Computed values

Y2Ge2O7 in C2/m, electrons / r2SCAN+SOC / Seebeck coefficient α for a doping density of 1e+18/cm³ at room temperature: -393 μV K⁻¹ / Seebeck coefficient α for a doping density of 1e+19/cm³ at room temperature: -204 μV K⁻¹ / Seebeck coefficient α for a doping density of 1e+20/cm³ at room temperature: -64 μV K⁻¹
RbCuTeBr6 in C2, #5 / r2SCAN+rVV10 shifted to the HSE06 gap / theoretical blueshift of the absorption onset from the bandgap: 0.05 eV / threshold energy for direct absorption of 10 per micrometer: 2.42 eV / direct absorption coefficient at 589 nm: 0.00 per μm / theoretical maximum power conversion efficiency of a 0.5 μm thick solar cell from direct absorption: 14.5 %
Y2ScInS6 in R3 / r2SCAN meta-GGA / first-order pressure coefficient of the electronic gap: 14.5 meV/GPa / theoretical change in band gap per unit volumetric strain: -1.11 eV / theoretical derivative of the smallest direct gap with respect to ln V: -1.99 eV / hydrostatic bulk modulus: 77.1 GPa
Sr2TeBr2 in R-3m, #166 / r2SCAN+D3(BJ) / atomic volume: 37.0 Å³ per atom
silver magnesium aluminum selenide (AgMg2AlSe4) in I-42m, #121, Sc replacing Mg, in the growth that favours it most / r2SCAN+rVV10 with HSE06 band edges (remark: further charges may be stable) / defect formation enthalpy with the Fermi energy at midgap: 1.10 eV
HfRh5Zn2 in I4/mmm / r2SCAN meta-GGA / theoretical energy gap including spin-orbit interaction: 0.00 eV
In replacing Ge or Si at the interface of SiO2 grown on Si0.5Ge0.5(001), 1.62×10¹⁴ per cm² / r2SCAN meta-GGA (remark: an idealized interface; this method failed its lab check) / energy of segregation to the interface from within Si0.5Ge0.5: -0.19 eV
titanium niobium aluminum carbide (Ti3NbAl2C2) in P3m1, #156 / r2SCAN meta-GGA / modulus of rigidity (G): 125 GPa / elastic modulus: 297 GPa / lateral contraction ratio ν: 0.19 / mass per unit volume: 4.66 g/cm³ / hydrostatic bulk modulus: 157 GPa / A_U: 0.02
lutetium cobalt hydride (LuCoH6) in R-3m, #166, +2.25% biaxial strain in the (0001) plane / DFT (PBEsol) / frequency of the lowest Γ-point optical mode (negative values denote imaginary frequencies): 48.57 cm^-1 / average high-frequency dielectric constant: 9.443 / orientationally averaged refractive index in the long-wavelength limit: 3.073 / birefringence (n_e − n_o): 0.154
2H-tungsten diselenide, Ta replacing W neighboring Cl replacing Se / r2SCAN meta-GGA / binding energy (Cl_Se^{•} + Ta_W′ → (Cl_Se-Ta_W)^{×}, positive means attraction): 0.67 eV
Au3Zn/GaN(0001) interface / r2SCAN meta-GGA / interfacial energy σ: 1.30 J m⁻²
manganese monoxide in Pca21, #29 / r2SCAN+U / energy lowering from the trial's own spin structure to the most stable one found, whether collinear or non-collinear: 0.0 meV per magnetic atom / non-collinear energy gain ΔE at fixed cell and atomic positions: 0.0 meV per magnetic atom / stabilisation energy of non-collinear magnetic order with respect to the lowest-energy collinear order: 0.0 meV per magnetic atom / energy gain of noncoplanar order over the lowest coplanar or collinear state: 0.0 meV per magnetic atom / stabilization energy of the lowest collinear or noncollinear state relative to the ferromagnet: 129 meV per magnetic atom / magnetization allowing for noncollinear spins: 0.00 T